DFT results

At the PET-OMAD-S (machine-learned potential) level, MgGeN2 in P3m1 shows a volume of the unit cell (4 atoms) of 47.94 Å³.